Crystal  Symmetry  System  Functional  Remark  Result
VCu5  Cmmm  -  DFT-PBEsol  -  ΔHf 0.15 eV per atom
Ni5AuZn4  P4/mmm  -  DFT (r2SCAN)  -  mean atomic volume 12.0 A^3/atom
bismuth molybdenum oxide (Bi2MoO6)  Cmce  -  DFT (r2SCAN)  has imaginary modes  high-frequency dielectric constant 8.02; optical index n 2.83; refractive index anisotropy (Δn) 0.284; below-bandgap Fresnel reflectance 0.228; electronic polarisability 20.1 Å³ per formula unit; highest longitudinal-optic (LO) polar mode frequency 762 cm-1
1T-hafnium disulphide  -  vanadium substituting for hafnium  r2SCAN+rVV10 with HSE06 band edges  -  luminescence band width at 300 K for capture of an electron by the defect with charge 0 0.36 eV
Rh6B2Sn3Bi2  P-62m  -  DFT (LDA)  -  DOS within ~0.4 eV of EF 0.439 states/eV per atom
ordered Mg0.25Hg0.25Cd0.5Se  I-42m  iron substituting for magnesium, at the allowed chemical potentials that minimize its formation energy  r2SCAN+rVV10 with HSE06 band edges  -  defect formation energy E^f for a mid-gap Fermi level 0.10 eV
ordered CsSn0.5Ge0.5FBr2  Pm  -  r2SCANh+SOC  -  computed energy gap 3.60 eV
rock-salt NbN(100) contact to cubic BaS(100)  -  -  r2SCAN+rVV10 with HSE06 band edges  this method failed a lab check: a barrier's change between two metals on one substrate  Schottky barrier height for electrons 0.241 eV; Schottky barrier height for holes 2.82 eV